Calculated properties

Compound & Space group & Case & Method & Remark & top zone-centre optical mode [cm^-1] \\
\hline
Cd$_2$Cs$_2$Po$_2$S & C2/m, monoclinic & +3% [001] uniaxial strain & PBEsol & without LO-TO splitting & 313 \\
Ba3ScAl2O9 & P-3m1 & - & CHGNet 0.3.0 (machine-learned potential) & without LO-TO splitting & 595 \\
Sr6(BP4O16)(PO4) & I-4c2 & - & r2SCAN & without LO-TO splitting & 1205 \\
PtSeTe & C2/m, monoclinic & shear strain of +2.25% between the [010] and [001] directions & r2SCAN+D3(BJ) & without LO-TO splitting & 214 \\
SeSn$_4$Te$_3$ & Cmmm, orthorhombic & - & r2SCAN+rVV10 & has imaginary modes; without LO-TO splitting & 135 \\
IrLiS$_2$ & P$\bar{3}$m1, trigonal & - & PET-OMAD-S (machine-learned potential) & without LO-TO splitting & 337 \\
Hf$_2$Sc$_8$Zr & P$\bar{1}$, triclinic & - & PET-OMat-S (machine-learned potential) & without LO-TO splitting & 205 \\
Cl$_9$Cs$_3$In$_2$ & R$\bar{3}$c, rhombohedral & - & r2SCAN+rVV10 & without LO-TO splitting & 303 \\
BaZn$_2$ & C2/c, monoclinic & - & r2SCAN & without LO-TO splitting & 137 \\
N$_3$TaVZr & P$\bar{6}$, hexagonal & - & SevenNet-0 (machine-learned potential) & without LO-TO splitting & 579 \\
Ga$_9$O$_2$S$_{13}$Tl$_3$ & P$\bar{6}$, hexagonal & - & r2SCAN & without LO-TO splitting & 611 \\
ClCsO$_6$Ti & P312, trigonal & - & r2SCAN & without LO-TO splitting & 768 \\